First-principles data

According to DFT (r2SCAN), Y2AuGa7 in P4mm has an interband ε2 (0.5 eV) of 127, an interband ε2 (0.75 eV) of 68, an interband ε2 (1 eV) of 54, an interband ε2 (1.25 eV) of 49, an interband ε2 (1.5 eV) of 39 and an interband ε2 (2 eV) of 30.
At the DFT (r2SCAN) level, ordered Mg0.25Hg0.75O in No. 65 shows an energy of formation of -0.86 eV/atom.
According to hybrid DFT (HSE06), a Si_B-C_As pair in cubic BAs has a binding energy (positive if they attract) (Fermi level at the valence band's top) of 1.61 eV, a binding energy (positive if they attract) (Fermi level at mid-gap) of 1.61 eV, a binding energy (positive if they attract) (Fermi level at the conduction band's bottom) of 1.61 eV and a binding energy (positive if they attract) (between neutral defects) of 3.44 eV.
At the r2SCAN+rVV10 level, ordered W0.25Mo0.75Te0.5Se1.5 in No. 187 shows a bulk over shear modulus of 1.39, a longitudinal sound speed of 3.51 km/s, a transverse sound speed of 2.13 km/s, a mean sound speed of 2.35 km/s, a Debye temperature of 251 K and a minimum lattice thermal conductivity of 0.55 W/(m K).
According to DFT (r2SCAN), MnGa2S4 in No. 6 has an energy above hull of 50 meV/atom, a cohesive energy of 3.83 eV/atom and a density of 3.50 g/cm³. Measurements on MnGa2S4 (α, C2/c) find a density of 3.6 g/cm³ (X-ray density).
According to DFT (r2SCAN), Cd2OSe in No. 122 has a hole mass (in the ab plane) of 2.9 m_e and a hole mass (along c) of 0.44 m_e.
According to GFN1-xTB (tight binding), Be3ZnSeTe3 in No. 6 (-2% isotropic strain within the (100) plane) has a lowest optical phonon at the zone centre (negative if imaginary) of 61.02 cm⁻¹.
At the r2SCAN with HSE06 band edges level, a Sc/InP(001) Schottky contact (remark: this method failed a lab check: a barrier's change between two contacts on one III–V crystal; this method failed a lab check: a barrier's change between two nitrides or other such compounds on Si or Ge) shows an electron barrier of 0.08 eV and a hole barrier of 1.25 eV.
According to DFT (PBEsol), MgVF6 in No. 8 has a largest spin moment on one atom of 0.895 μB and an energy relative to the C2/m order with 100% unlike pairs of 63.34 meV/atom.
At the DFT (r2SCAN) level, Gd5Pt3 in No. 193 shows a states at Fermi level with spin-orbit coupling of 0.82 per eV per atom.
According to r2SCAN+U, Ti3Ru2O10 in P42/mnm has a largest atomic moment of 0.98 μB, a magnetisation of 0.00 T and a lead of parallel spins over the best other order of -166 meV per magnetic atom.
At the DFT (r2SCAN) level, Mg2CuGe2 in C2/m shows a states at the Fermi level per eV per atom of its element (Cu 3d) of 0.11, a states at the Fermi level per eV per atom of its element (Ge 4s) of 0.032 and a states at the Fermi level per eV per atom of its element (Ge 4p) of 0.41.
According to DFT (r2SCAN), khibinskite (K2ZrSi2O7) has an energy above hull of 0.0 meV/atom, a cohesive energy of 6.10 eV/atom and a density of 3.32 g/cm³. As measured, K2ZrSi2O7 (P21/c) has a density of 3.28 g/cm³ (monoclinic, single crystal, X-ray density, X-ray diffraction).
At the DFT (r2SCAN) level, Y2Cu2O5 in No. 62 (absolute temperature 600 K) shows a lattice thermal conductivity within one 100 nm grain (a) of 2.4 W/(m K), a lattice thermal conductivity within one 100 nm grain (b) of 2.6 W/(m K) and a lattice thermal conductivity within one 100 nm grain (c) of 2.3 W/(m K).
According to DFT (r2SCAN), BaIrGa2 in No. 194 has a shear modulus of 30.9 GPa, a Young's modulus of 81.5 GPa, a Poisson ratio of 0.32, a density of 8.24 g/cm³, a hydrostatic bulk modulus of 72.2 GPa and a universal anisotropy index of 0.46.
According to hybrid DFT (HSE06), FeO(O2) in Imma has an energy of formation of -0.59 eV/atom.